compound, space group, method, result
Ga2Rh3Ba, No. 191, r2SCAN, number of electrons in occupied 4p states per Ga atom 2.1; EF-referenced center of mass of the occupied Ga 4p partial DOS -3.08 eV
C15H14N2OS2, No. 2, r2SCAN+rVV10, number of electrons in occupied 2p states per C atom 2.7; C 2p-band center vs. VBM (occupied states) -5.28 eV; number of electrons in occupied 1s states per H atom 0.6; H 1s-band center vs. VBM (occupied states) -6.36 eV; number of electrons in occupied 2p states per O atom 4.6; O 2p-band center vs. VBM (occupied states) -4.25 eV